With r2SCAN, we obtain for cubic N8 Y4 Zr3 in P4132, no. 213 a unit cell volume (60 atoms) of 858.0 Å³.